NbS2Cl2 (space group C2/m) by r²SCAN+D4 -> density 3.44 g/cm³, energy above competing phases -49 meV/atom [expt.: density = 3.45 g/cm³ (monoclinic, X-ray density)]
Ni2PtO6 (space group P-31m) by r²SCAN+rVV10 -> volume 10.3 Å³/atom
NiAs-type NbS by anisotropic Eliashberg theory in PBEsol -> superconducting temperature by anisotropic Eliashberg theory 16.3 K
Mg2Ti3C2O3 (space group R-3m) by PBEsol -> volume 9.7 Å³/atom